With r²SCAN, we obtain for intermetallic TiPt₈ (I4/mmm) a stiffness matrix element C11 of 393 GPa, a stiffness matrix element C12 of 180 GPa, a stiffness matrix element C13 of 224 GPa, a stiffness matrix element C33 of 351 GPa, a stiffness matrix element C44 of 114 GPa and a stiffness matrix element C66 of 73.3 GPa.
Calculations on Sr₃GeO (P6₃/mmc) with HSE06 yield a calculated minimum direct band gap of 1.36 eV, a calculated E_gap with SO coupling of 1.30 eV, a density ρ of 4.48 g/cm³ and a signed distance to the hull of all other phases (positive above) of 54 meV/atom.
Calculations on Li₂LaYSe₄ (lithium lanthanum yttrium selenide) (P2/m) with r2SCAN + spin-orbit coupling yield a r²SCAN bandgap including SOC of 1.96 eV.
With r²SCAN, we obtain for the Mössbauer hyperfine parameters of 193Ir in Ni₂IrSb₆ (nickel iridium antimonide) (P3̄1m) a δ(Ir) relative to metallic Ir of -0.59 mm/s.
Calculations on Si on B's site in HoMoB4 (Pbam) (site 4h at 0.21 0.81 0.5, in the growth that favours it most) with r2SCAN with HSE06 band edges (remark: further charges may be stable) yield a defect formation energy with E_F halfway between the VBM and CBM of 0.94 eV.
With r²SCAN, we obtain for intermetallic BaPt₂Au (R3̄m) an unscreened Drude plasma frequency ħω_p of 6.11 eV, a lowest of the three principal unscreened plasma energies of 2.19 eV, a lowest plasmon energy of 10.02 eV, a LSPR quality factor −ε′/ε″ (λ = 633 nm) of 0.35 and an opaque-surface solar absorptance α_sol of 42 %.
Calculations on Fe₃NiSb₄ (iron nickel antimonide) (P2/m) with r²SCAN yield a bulk elastic modulus of 82 GPa.
Calculations on NiPd₂Te₄ (nickel palladium telluride) (C2/m) with r²SCAN yield a mean atoms-in-molecules (AIM) charge on Ni of 0.16 e, a mean atoms-in-molecules (AIM) charge on Pd of -0.14 e and a mean atoms-in-molecules (AIM) charge on Te of 0.03 e.